Crystal & Space group & Method & Result \\
\hline
Ba₂Sn & Pnma & MACE-MPA-0 (machine-learned potential) & conventional cell volume 521.2 Å³; number of atoms in the cell 12; volume per atom 43.44 Å³ \\
Ag₂PdGeSe₄ & I4̄ & r²SCAN+rVV10 & conventional cell volume (Z = 2) 390.1 Å³ \\